Computed values

r²SCAN gives LiNdO₆Ti₂ (space group Pmc2₁, #26) a 44 component of the elastic stiffness tensor in Voigt notation of 47.9 GPa, a 55 component of the elastic stiffness tensor in Voigt notation of 88.7 GPa and a 66 component of the elastic stiffness tensor in Voigt notation of 88.9 GPa.